First-principles data

Crystal; Space group; System; Theory; Result; measured
silicon-I; -; Au-Sn pair (AuSi–SnSi); DFT-HSE06; "total magnetisation (charge state 0) 1 Bohr magnetons; total magnetisation (charge state -1) 0 Bohr magnetons"; -
Na(H₂SO₄)₃(HSO₄); No. 1; -; r2SCAN+rVV10; "energy above hull (E_hull) 0.0 meV per atom; cohesive energy 4.03 eV atom⁻¹; calculated density 2.28 g/cm3"; -
MnPt3; P63/mmc; -; r2SCAN + spin-orbit coupling; "magnetic anisotropy energy density 1.55 MJ/m³; magnetic anisotropy energy (MAE) 0.58 meV per magnetic atom; μ₀H_a 4.7 T; magnetic hardness parameter 1.67; upper bound on (BH)_max 139 kJ/m³; μ₀M_spin 0.84 T"; MnPt3 (Cu3Au (L1_2) type, Pm-3m): saturation magnetisation = 0.804 T (80 K)
Ti₃Tc₃Co; No. 63; -; DFT-r2SCAN; "calculated density 8.22 g/cm3; energy above the convex hull of competing phases 40 meV per atom; cohesive energy 5.82 eV atom⁻¹; DOS(EF) 0.54 per eV per atom"; -